Simulation summary

hexagonal Rb3Al2H9 [P63/mmc, no. 194] was studied in DFT (r2SCAN), where its m_e* (DOS) equals 0.87 m_e, its effective conduction band density of states (300 K) equals 2e+19 cm^-3, its energy of the next conduction band above the lowest one equals 0.00 eV, its effective mass of holes equals 1.9 m_e, its density of states effective mass of holes equals 3.9 m_e and its N_V (300 K) equals 2e+20 cm^-3. Within r2SCAN+rVV10, Rb2KGdI6 [C2] is found to have a m_e* (DOS) of 25 m_e, an effective conduction band density of states (300 K) of 3.2e+21 cm^-3, a CB1–CB2 separation within the CBM spin channel of 0.04 eV, an opposite-spin CB edge relative to the overall CB minimum of 0.89 eV, an effective mass of holes of 1.9 m_e and a density of states effective mass of holes of 1.5 m_e. Within DFT (r2SCAN), orthorhombic HfTaN3 [Pnma, no. 62] is found to have a m_e* (DOS) of 1.3 m_e, an effective conduction band density of states (300 K) of 3.9e+19 cm^-3, an energy of the next conduction band above the lowest one of 0.54 eV, an effective mass of holes of 0.50 m_e, a density of states effective mass of holes of 0.56 m_e and a N_V (300 K) of 1e+19 cm^-3. Within DFT (r2SCAN), BaCaSiO4 [P21/m] is found to have a m_e* (DOS) of 0.60 m_e, an effective conduction band density of states (300 K) of 1.2e+19 cm^-3, an energy of the next conduction band above the lowest one of 0.73 eV, an effective mass of holes of 4.5 m_e, a density of states effective mass of holes of 5.3 m_e and a N_V (300 K) of 3e+20 cm^-3.